Calculated properties

Task: estimate the r2SCAN meta-GGA result for Fe4ScSi2 (space group Pnnm, #58).
Answer: net magnetic moment 0.00 μB per formula unit

Task: estimate the DFT (PBEsol) result for cubic tetranickel nitride.
Answer: net moment per formula unit 1.58 μB

Task: estimate the r2SCAN+rVV10 result for Bi3GdO6 (space group Pa-3, #205) (remark: the magnetic order is undecided).
Answer: net magnetic moment 7.0 μB per formula unit

Q: What does r2SCAN+rVV10 give for copper(I) telluride (space group P-3m1, #164)?
A: The net moment per formula unit is 0.00 μB.

Task: estimate the HSE06 hybrid DFT result for calcite-type scandium borate.
Answer: net moment per formula unit 0.00 μB

Q: What does r2SCAN meta-GGA give for CrFe14Ir (space group Cmmm, #65)?
A: The total magnetization is 34.89 μB per formula unit.

Q: What does r2SCAN+rVV10 give for BiGaO2 (space group P-1, #2)?
A: The total magnetic moment per formula unit is 0.00 μB.

Q: What does r2SCAN meta-GGA give for Cr2MoO6 (space group Aea2, #41) (remark: another spin order may be lower)?
A: The total magnetic moment per formula unit is 5.99 μB.

Q: What does DFT (PBEsol) give for CaCl5Cr (space group C2/c, #15) (remark: another spin order may be lower)?
A: The magnetic moment is 3.00 μB/formula unit.

Task: estimate the HSE06 hybrid DFT result for FeMnO4Y (space group P2_1/c, #14).
Answer: total magnetic moment per formula unit 0.00 μB

Task: estimate the r2SCAN+rVV10 result for Ba3LaO4 (space group C2/m).
Answer: magnetic moment 0.00 μB/formula unit

Q: What does r2SCAN meta-GGA give for WMo2C3 (space group P4/mmm)?
A: The net moment is 0.00 μB/formula unit.

Q: What does r2SCAN meta-GGA give for NNbZn (space group P4mm, #99)?
A: The magnetic moment per formula unit is 0.00 μB.

Q: What does r2SCAN meta-GGA give for SrLaScO4 (space group Cmc21)?
A: The total magnetic moment is 0.00 μB/formula unit.

Q: What does r2SCAN meta-GGA give for lutetium molybdate (space group Pbcn, #60)?
A: The magnetic moment is 0.00 μB/formula unit.

Task: estimate the DFT (PBEsol) result for Fe2Mn2Pt3 (space group C2/m, #12) (remark: not the ground state).
Answer: magnetic moment 13.58 μB per formula unit